Simulation summary

MgNa2GeTe4 (space group I-4) / PBEsol0 / calculated bandgap energy 2.38 eV